Computed values

* Sb3SiZr2 (P-4m2, #115): GGA-PBE net magnetization 0.00 μB per atom
* Se2SrTeZr (Pnma, #62): r2SCAN+D3 net magnetization 0.00 μB per atom
* Mn3Pt2Sn2 (I-42d, #122): r2SCAN meta-GGA net magnetization 1.86 μB per atom
* Ba2N8Si5 (Pmn21, #31): r2SCAN meta-GGA net magnetization 0.00 μB per atom
* LiNaS2Zn (I-4m2, #119): r2SCAN meta-GGA net magnetization 0.00 μB per atom
* RbCuF4 (P4/nmm): r2SCAN meta-GGA net magnetization 0.00 μB per atom
* B1 cesium hydride: r2SCAN meta-GGA net magnetization 0.00 μB per atom
* FeF4 (R-3): GGA-PBE net magnetization 0.00 μB per atom
* ClNbO4 (Pc, #7): r2SCAN+rVV10 net magnetization 0.00 μB per atom
* Au3RbTe2 (P-3m1, #164): r2SCAN+rVV10 net magnetization 0.00 μB per atom
* PtScSi (Pnma, #62): GGA-PBE net magnetization 0.00 μB per atom
* calcium hydride (CaH2) (Fm-3m, #225): r2SCAN+rVV10 net magnetization 0.00 μB per atom
* LiCuHfSe3 (Cmc21): r2SCAN meta-GGA net magnetization 0.00 μB per atom
* AlClSe (P21/m, #11): r2SCAN+rVV10 net magnetization 0.00 μB per atom
* TiSb2 (I4/mcm): GGA-PBE net magnetization 0.00 μB per atom
* Ba2MgS2F2 (I-4m2): r2SCAN meta-GGA net magnetization 0.00 μB per atom